First-principles data

Calculations on niobium(V) oxide (Nb$_{2}$O$_{5}$) [P2$_{1}$/m, monoclinic] with r²SCAN+rVV10 yield an energy above the ground-state hull of 68 meV atom⁻¹, an E$_{coh}$ per atom of 6.83 eV atom⁻¹ and a ρ$_{calc}$ of 5.11 g/cm³. As measured, Nb2O5 (phase not stated) has a cohesive energy of 6.79 eV per atom and a density of 4.55 g/cm³.